Computed values

Q: What does HSE06 give for Mg₂SnS₄ (I4̄2m) ((100) biaxial strain, ε = +1.2%)?
A: The computed Eg^dir is 3.667 eV, the strain energy per atom is 0.839 meV atom⁻¹ and the mean in-plane stress (negative in compression) is 0.464 GPa.
In the lab, unstrained Mg2SnS4 (orthorhombic, Pnma) shows a band gap of 2.05 eV (approximate).

Q: What does PBEsol give for a (112̄0)-oriented In₂Ga₂BAs₅ surface (R3m) (4.0 Å thick film)?
A: The surface EA is 3.8 eV.

Q: What does r2SCAN+rVV10 give for a (011̄5)-oriented Sb₈Te₃ surface (R3̄m) (terminated by Sb over Te)?
A: The electron work function is 4.2 eV.

Task: estimate the r²SCAN result for Nd₃UO₆Cl₃ (P6₃/m) (T = 600 K).
Answer: wavenumber below which modes carry 50% of the heat in a polycrystal with 100 nm grains 54 cm^-1 and wavenumber below which modes carry 90% of the heat in a polycrystal with 100 nm grains 453 cm^-1

Q: What does LDA give for Na₂BiOF₅ (I4mm) (remark: doubtful: it includes the strain energy of another functional's geometry)?
A: The ΔEf is -2.1 eV per atom.

Q: What does r²SCAN give for Ba₂CuAu (Pmc2₁)?
A: The ħω_p,a is 2.6 eV, the ωp (E ∥ b) is 2.4 eV and the c-axis plasma frequency is 2.2 eV.

Task: estimate the r2SCAN with HSE06 band edges result for ScZn₁₂ on Si (111) (remark: this method failed its lab check).
Answer: Ec − EF at the interface 0.40 eV and EF − Ev at the interface 0.71 eV

Task: estimate the r²SCAN result for Sr₄Mg₆F₁₉ (I23) (remark: metallic, and in good metals electrons carry most of the heat).
Answer: B/G 1.68, compressional wave velocity 5.01 km/s, transverse acoustic velocity 2.89 km/s, mean sound velocity vm 3.20 km/s, T_Debye 404 K and minimal lattice thermal conductivity (k_min) 1.1 W m⁻¹ K⁻¹